Calculated properties

r2SCAN+rVV10 predicts that KInF₃ in P2₁/c has a volume of the unit cell (Z = 4) of 355.8 Å³.
optB88-vdW gives ZrIrGe in P-6m2 a volume of the unit cell (Z = 1) of 51.41 Å³.